Au6ZnGa2 (space group C2/m)
functional: r2SCAN
CIE 1976 lightness: 91
CIELAB a*: 0.00
CIE b*: 5
CIELAB chroma C*: 5